Simulation summary

Compound, Symmetry, Functional, Result
SnCrO4, "I-4m2, no. 119", r²SCAN+U, energy above hull (E_hull) 162 meV per atom; D(EF) 0.05 per eV per atom; bare electronic specific heat coefficient γ 0.78 mJ/(mol K²); mass density 5.36 g/cc; heat of formation with spin-orbit effects included -1.857 eV per atom
Bi2Ni3Te2, "C2/m, no. 12", r²SCAN+rVV10, energy above hull (E_hull) 19 meV per atom; crystal binding energy relative to isolated atoms 3.68 eV per atom; D(EF) 0.56 per eV per atom; bare electronic specific heat coefficient γ 9.31 mJ/(mol K²); mass density 9.15 g/cc; heat of formation with spin-orbit effects included -0.098 eV per atom
ScCuGeTe3, "Cmcm, no. 63", r²SCAN+rVV10, energy above hull (E_hull) 118 meV per atom; crystal binding energy relative to isolated atoms 3.86 eV per atom; D(EF) 0.12 per eV per atom; bare electronic specific heat coefficient γ 1.68 mJ/(mol K²); mass density 5.99 g/cc; heat of formation with spin-orbit effects included -0.532 eV per atom
Y5Ir19P12, P-62m, r2SCAN, energy above hull (E_hull) 18 meV per atom; crystal binding energy relative to isolated atoms 6.35 eV per atom; D(EF) 0.36 per eV per atom; bare electronic specific heat coefficient γ 30.6 mJ/(mol K²); mass density 13.56 g/cc; heat of formation with spin-orbit effects included -0.861 eV per atom
PdRhCa3, "Fmmm, no. 69", r2SCAN, energy above hull (E_hull) 50 meV per atom; crystal binding energy relative to isolated atoms 3.60 eV per atom; D(EF) 0.41 per eV per atom; bare electronic specific heat coefficient γ 4.85 mJ/(mol K²); mass density 4.54 g/cc
MnFe3Ir12, P4/mmm, r2SCAN, energy above hull (E_hull) 27 meV per atom; crystal binding energy relative to isolated atoms 6.54 eV per atom; D(EF) 0.79 per eV per atom; bare electronic specific heat coefficient γ 29.9 mJ/(mol K²); mass density 19 g/cc; heat of formation with spin-orbit effects included -0.131 eV per atom
PHSeS, "P1, no. 1", r²SCAN+rVV10, energy above hull (E_hull) 52 meV per atom; crystal binding energy relative to isolated atoms 3.00 eV per atom; D(EF) 0.01 per eV per atom; bare electronic specific heat coefficient γ 0.08 mJ/(mol K²); mass density 3.04 g/cc
CdAu5Li2, "I4/mmm, no. 139", r2SCAN, energy above hull (E_hull) 16 meV per atom; crystal binding energy relative to isolated atoms 3.04 eV per atom; D(EF) 0.29 per eV per atom; bare electronic specific heat coefficient γ 5.44 mJ/(mol K²); mass density 13.8 g/cc; heat of formation with spin-orbit effects included -0.374 eV per atom
Pd6TiSc, "P4/mmm, no. 123", r2SCAN, energy above hull (E_hull) 0.0 meV per atom; crystal binding energy relative to isolated atoms 4.94 eV per atom; D(EF) 0.37 per eV per atom; bare electronic specific heat coefficient γ 6.88 mJ/(mol K²); mass density 9.98 g/cc
NbTi2N, "R-3m, no. 166", r2SCAN, energy above hull (E_hull) 67 meV per atom; crystal binding energy relative to isolated atoms 6.17 eV per atom; D(EF) 0.74 per eV per atom; bare electronic specific heat coefficient γ 6.96 mJ/(mol K²); mass density 6.07 g/cc
Sn6AuAg, "R-3, no. 148", r2SCAN, energy above hull (E_hull) 133 meV per atom; crystal binding energy relative to isolated atoms 3.13 eV per atom; D(EF) 0.44 per eV per atom; bare electronic specific heat coefficient γ 8.24 mJ/(mol K²); mass density 8.29 g/cc; heat of formation with spin-orbit effects included 0.097 eV per atom
Bi2Sc2Na2O, "I4/mmm, no. 139", r2SCAN, energy above hull (E_hull) 24 meV per atom; crystal binding energy relative to isolated atoms 3.93 eV per atom; D(EF) 0.05 per eV per atom; bare electronic specific heat coefficient γ 0.84 mJ/(mol K²); mass density 5.78 g/cc; heat of formation with spin-orbit effects included -1.400 eV per atom
RaYbAgS3, C2/m, r2SCAN, energy above hull (E_hull) 5 meV per atom; crystal binding energy relative to isolated atoms 4.22 eV per atom; D(EF) 0.80 per eV per atom; bare electronic specific heat coefficient γ 11.34 mJ/(mol K²); mass density 6.61 g/cc; heat of formation with spin-orbit effects included -1.697 eV per atom
Zr5AgSb3, P63/mcm, r2SCAN, energy above hull (E_hull) 0.0 meV per atom; crystal binding energy relative to isolated atoms 5.04 eV per atom; D(EF) 0.49 per eV per atom; bare electronic specific heat coefficient γ 10.44 mJ/(mol K²); mass density 7.99 g/cc; heat of formation with spin-orbit effects included -0.716 eV per atom
Sc5CaS6, "C2/m, no. 12", r2SCAN, energy above hull (E_hull) 41 meV per atom; crystal binding energy relative to isolated atoms 5.47 eV per atom; D(EF) 0.45 per eV per atom; bare electronic specific heat coefficient γ 12.7 mJ/(mol K²); mass density 3.45 g/cc
ScRuRhAl, Pmmm, r2SCAN, energy above hull (E_hull) 12 meV per atom; crystal binding energy relative to isolated atoms 5.75 eV per atom; D(EF) 0.38 per eV per atom; bare electronic specific heat coefficient γ 3.56 mJ/(mol K²); mass density 7.78 g/cc
Sn7Fe2La3, "Cmmm, no. 65", r2SCAN, energy above hull (E_hull) 74 meV per atom; crystal binding energy relative to isolated atoms 4.14 eV per atom; D(EF) 0.55 per eV per atom; bare electronic specific heat coefficient γ 15.5 mJ/(mol K²); mass density 7.34 g/cc; heat of formation with spin-orbit effects included -0.483 eV per atom
Y6Al3S14, P3, r2SCAN, energy above hull (E_hull) 46 meV per atom; crystal binding energy relative to isolated atoms 5.29 eV per atom; D(EF) 0.29 per eV per atom; bare electronic specific heat coefficient γ 15.6 mJ/(mol K²); mass density 3.62 g/cc
Cs2KSnSb2, Ibam, r²SCAN+rVV10, energy above hull (E_hull) 50 meV per atom; crystal binding energy relative to isolated atoms 2.44 eV per atom; D(EF) 0.34 per eV per atom; bare electronic specific heat coefficient γ 4.74 mJ/(mol K²); mass density 4.33 g/cc; heat of formation with spin-orbit effects included -0.523 eV per atom
GaBa2Ge3, "Fmmm, no. 69", r2SCAN, energy above hull (E_hull) 62 meV per atom; crystal binding energy relative to isolated atoms 3.67 eV per atom; D(EF) 0.53 per eV per atom; bare electronic specific heat coefficient γ 7.44 mJ/(mol K²); mass density 5.58 g/cc
AlGaCu2Ir2Ti2, "P-4m2, no. 115", r2SCAN, energy above hull (E_hull) 47 meV per atom; crystal binding energy relative to isolated atoms 5.37 eV per atom; D(EF) 0.82 per eV per atom; bare electronic specific heat coefficient γ 15.52 mJ/(mol K²); mass density 10.49 g/cc; heat of formation with spin-orbit effects included -0.635 eV per atom
YGa2, I41/amd, r2SCAN, energy above hull (E_hull) 14 meV per atom; crystal binding energy relative to isolated atoms 4.03 eV per atom; D(EF) 0.43 per eV per atom; bare electronic specific heat coefficient γ 3.09 mJ/(mol K²); mass density 6.06 g/cc
RhBaB, "P4/nmm, no. 129", r²SCAN+rVV10, energy above hull (E_hull) 7 meV per atom; crystal binding energy relative to isolated atoms 5.25 eV per atom; D(EF) 0.25 per eV per atom; bare electronic specific heat coefficient γ 1.80 mJ/(mol K²); mass density 5.67 g/cc
Ga3ZnLa, "I4mm, no. 107", r2SCAN, energy above hull (E_hull) 0.0 meV per atom; crystal binding energy relative to isolated atoms 3.37 eV per atom; D(EF) 0.25 per eV per atom; bare electronic specific heat coefficient γ 2.90 mJ/(mol K²); mass density 6.92 g/cc